Computed values

According to r2SCAN with HSE06 band edges, Al replacing Zr in SrZr4(PO4)6 in R-3 (Wyckoff 6c, x = 0, y = 0, z = 0.15, in the chemical potential limit that most favors the defect) (remark: further charges may be stable) has a formation energy at the VBM for charge state 0 of 1.68 eV and a formation energy at the VBM for charge state -1 of 3.42 eV. According to r2SCAN with HSE06 band edges, N replacing Se in CuAl3As2Se2 in P-4m2 (at the defect's most favorable μ limit) (remark: further charges may be stable) has an energy of defect formation with the Fermi level at the gap centre of 2.36 eV.